First-principles data

## ScRhTe (space group F-43m), (110) surface
r2SCAN meta-GGA results
E_ad (intact H2, r2SCAN): -0.18 eV